First-principles data

MnTiVTe4 (space group Cm) | PET-OMat-S (machine-learned potential) (remark: not the ground state) | volume of the conventional unit cell: 344.8 Å³ | number of atoms in the cell: 14
L1₁-ordered PtCu | PET-MAD-S 1.6 (machine-learned potential) | volume of the conventional unit cell (hexagonal axes, Z = 3): 81.60 Å³
KCaGd4YO5Cl6 (space group P3) | DFT-r2SCAN | volume of the conventional unit cell (18 atoms): 426.2 Å³
Ag4TiS4 (space group I-42m) | DFT-PBEsol | volume of the conventional unit cell: 377.5 Å³ | number of atoms in the cell: 18
Li2FeVO4 (space group I-4m2) | r²SCAN+U | volume of the conventional unit cell: 141.1 Å³ | number of formula units Z: 2
CaBiZnO2(AsO4) (space group P21/c) | DFT-r2SCAN | volume of the conventional unit cell (40 atoms): 573.6 Å³
tetragonal zirconium dioxide | WC | volume of the conventional unit cell (Z = 2): 66.15 Å³
Rb3Pu3TaSe8 (space group R-3m) | r²SCAN+rVV10 | volume of the conventional unit cell (hexagonal axes, Z = 3): 1444 Å³ | volume per atom: 32.10 Å³